{"formula": "Sc2SiS", "sg": "I41/amd", "xc": "r²SCAN", "cell volume [Å³]": 306.7, "number of formula units Z": 4, "volume per atom [Å³]": 19.17}
{"formula": "Ca3GeO", "sg": "Imma", "xc": "r²SCAN", "cell volume (20 atoms) [Å³]": 417.1, "volume per atom [Å³]": 20.85}
{"formula": "Hf4GaGeC2", "sg": "P-6m2", "xc": "r²SCAN", "cell volume (8 atoms) [Å³]": 128.1}
{"formula": "TaVN2", "sg": "Pmn21", "xc": "PBEsol", "cell volume (Z = 2) [Å³]": 92.92, "volume per atom [Å³]": 11.61}
{"formula": "SrNiGa6", "sg": "P4/mmm", "xc": "r²SCAN", "cell volume (Z = 1) [Å³]": 146.2}
{"formula": "TaWV4", "sg": "Cmmm", "xc": "PBEsol", "cell volume (Z = 2) [Å³]": 169.8}
{"formula": "gamma-Pb3V2O8", "xc": "HSE06", "cell volume (hexagonal axes) [Å³]": 570.2, "number of atoms in the cell": 39}
{"formula": "GaI", "sg": "I4/mmm", "xc": "r²SCAN+rVV10", "cell volume (8 atoms) [Å³]": 275.3}
{"formula": "NbWAl", "sg": "I4mm", "xc": "rev-vdW-DF2", "cell volume (Z = 2) [Å³]": 99.26, "volume per atom [Å³]": 16.54}
{"formula": "rock-salt CsBr", "sg": "Fm-3m", "xc": "LDA", "cell volume [Å³]": 343.6, "number of formula units Z": 4, "volume per atom [Å³]": 42.95}
{"formula": "PbGe2Si5", "sg": "R3m", "xc": "SevenNet-l3i5 (machine-learned potential)", "cell volume (hexagonal axes, Z = 3) [Å³]": 573.6}
{"formula": "InAlN2", "sg": "P-6m2", "xc": "PBE", "cell volume [Å³]": 51.82, "number of atoms in the cell": 4}
{"formula": "NaBiF6", "sg": "Fm-3m", "xc": "MACE-MPA-0 (machine-learned potential)", "cell volume (32 atoms) [Å³]": 728.9}
{"formula": "SrCaZn2Cl8", "sg": "I-4", "xc": "SOGGA", "cell volume [Å³]": 562.8, "number of atoms in the cell": 24}
{"formula": "Co3Pt4O8Cl6", "sg": "P-3", "xc": "r²SCAN+U+rVV10", "cell volume [Å³]": 345.9, "number of atoms in the cell": 21}
{"formula": "Hf2ZrTiS2Se6", "sg": "Cm", "xc": "r²SCAN+D3(BJ)", "cell volume [Å³]": 570.1, "number of formula units Z": 2}
{"formula": "Sr3ZnAs2O9", "sg": "P-3m1", "xc": "r²SCANh", "cell volume (15 atoms) [Å³]": 169.9, "volume per atom [Å³]": 11.33}
{"formula": "ZnHg2S2Se", "sg": "C2", "xc": "r²SCAN0", "remark": "doubtful: it relaxed to a cell whose proportions differ from the given one's by over 8%", "cell volume (12 atoms) [Å³]": 285.4}
{"formula": "Sr2InN", "sg": "Cmcm", "xc": "r²SCAN", "cell volume [Å³]": 417.9, "number of atoms in the cell": 16}
{"formula": "Li3MnF5", "sg": "Cmc21", "xc": "PBE", "cell volume (36 atoms) [Å³]": 414.7}
{"formula": "KHSe3", "sg": "P-1", "xc": "PBEsol", "cell volume [Å³]": 254.8, "number of formula units Z": 2, "volume per atom [Å³]": 25.48}
{"formula": "AuCrS2", "sg": "P-3m1", "xc": "PET-OMat-S (machine-learned potential)", "cell volume [Å³]": 69.74, "number of atoms in the cell": 4, "volume per atom [Å³]": 17.44}
{"formula": "Ta2CSeS", "sg": "P2/m", "xc": "r²SCAN+D3(BJ)", "cell volume [Å³]": 165.9, "number of atoms in the cell": 10}
{"formula": "Mn3CoSb5", "sg": "P3m1", "xc": "r²SCAN+rVV10", "cell volume (Z = 7) [Å³]": 1342, "volume per atom [Å³]": 21.30}
{"formula": "CrC", "sg": "Fm-3m", "xc": "SCAN", "cell volume (Z = 4) [Å³]": 70.60}
{"formula": "B2 PdIn", "xc": "MS1", "cell volume (2 atoms) [Å³]": 34.58}
{"formula": "hcp Cu", "xc": "EAM (force field)", "cell volume (2 atoms) [Å³]": 23.95}
{"formula": "MgHgZn2Se4", "sg": "Cm", "xc": "vdW-DF-C09", "cell volume [Å³]": 407.1, "number of formula units Z": 2}
{"formula": "Ga4SnSe7", "sg": "Pc", "xc": "r²SCANh", "cell volume (Z = 2) [Å³]": 648.0}
{"formula": "NaLaPb2O6", "sg": "Amm2", "xc": "SevenNet-0 (machine-learned potential)", "cell volume (Z = 2) [Å³]": 311.8}
{"formula": "γ''-FeN", "xc": "PET-OMat-S (machine-learned potential)", "cell volume [Å³]": 75.43, "number of formula units Z": 4, "volume per atom [Å³]": 9.429}
{"formula": "In3AlSe4", "sg": "I-42m", "xc": "PBEsol", "cell volume [Å³]": 409.5, "number of formula units Z": 2, "volume per atom [Å³]": 25.60}